First-principles data

Crystal	Symmetry	System	Method	Remark	Result
Pt3Al	I4/mcm, No. 140	Pd substitutional on Al, on 1 of 8 sublattice sites	hybrid DFT (HSE06)	-	density of states within about 0.4 eV of the Fermi level 0.570 states/eV per atom
Ba3MgSb2O9	P6_3/mmc, No. 194	Si substitutional on Sb, growth conditions most conducive to defect formation	r²SCAN with HSE06 band edges	further charges may be stable	formation energy with Fermi level at valence band top (charge 0) 2.06 eV; formation energy with Fermi level at valence band top (charge -1) 3.93 eV
FrRbK2Br2Cl2	P2/m, No. 10	-	hybrid DFT (HSE06)	-	computed band gap 5.6 eV
SeOF2	P2_1/m, No. 11	-	PET-OMat-S+D3(BJ) (machine-learned potential)	-	lowest optical phonon at the zone centre (negative if imaginary) 41.78 cm⁻¹
Y2IrPtIn4	Amm2	-	DFT (r2SCAN)	-	unscreened plasma energy of free electrons 4.06 eV; least unscreened plasma energy over polarisations 3.88 eV; lowest plasmon 12.75 eV; sunlight absorbed by an opaque piece 45 %; daylight through a 10 nm film 25 %; width of hyperbolic range 0.00 eV
Cd2Hg3STe4	Cm, No. 8	-	DFT-PBEsol	-	lowest optical phonon at the zone centre (negative if imaginary) 19.70 cm⁻¹
YPt2Si2	I4/mmm	-	DFT (r2SCAN)	-	density of states within about 0.2 eV of the Fermi level 0.516 states/eV per atom
HfZrTiNi4As4	Pm, No. 6	-	DFT (r2SCAN)	-	electrons per atom (filled shells, Hf 5d) 3.2; band centre from the Fermi level (filled shells, Hf 5d) -3.37 eV; electrons per atom (filled shells, Zr 4d) 3.2; band centre from the Fermi level (filled shells, Zr 4d) -3.16 eV; electrons per atom (filled shells, Ti 3d) 3.0; band centre from the Fermi level (filled shells, Ti 3d) -2.29 eV
NiTeO4	P2_1/c, No. 14	start: r²SCAN	spin-polarised G₀W₀@r²SCAN (with r²SCAN+U's spin-orbit coupling added)	-	band gap by G0W0 from r2SCAN with spin-orbit coupling 2.22 eV; splitting of the conduction edge between the spins by G0W0 from r2SCAN with spin-orbit coupling 0.00 eV; margin from the conduction edge up to the lowest empty d level by G0W0 from r2SCAN with spin-orbit coupling 1.65 eV
Ti5Co6Cu	Immm, No. 71	uniaxial strain ε = -3% along [001]	DFT (r2SCAN)	-	volume 12 Å³/atom
NbIr3 on β-Ga2O3(100)	-	-	DFT (r2SCAN)	-	interface energy 1.00 J/m²
RbPbCo2Br8	R-3, No. 148	-	r²SCAN+U+rVV10	-	net magnetic moment 0.0 μB/atom
Mn3V2O8	Cmce	double counting: following, kelvin: 600	r²SCAN+DMFT at 600 K, paramagnetic	-	paramagnet's gap by DMFT 2.2 eV; paramagnet's largest lasting local moment along one axis by DMFT 4.77 μB; largest instantaneous local moment along one axis by DMFT 4.80 μB
Ni15InAl4	P4/mmm, No. 123	-	r²SCAN + spin-orbit coupling	-	spin magnetisation 0.23 T
SeO2	P42/mbc	-	r²SCAN+rVV10	-	cohesive energy 3.55 eV per atom
Ba2LaBiO6	C2/m, No. 12	-	DFT (r2SCAN)	-	electron density of states mass 0.49 m_e; effective density of conduction states at 300 K 8.5e+18 per cm³; distance to the next conduction band 3.40 eV; hole mass 3.4 m_e; hole density of states mass 11 m_e; effective density of valence states at 300 K 8.6e+20 per cm³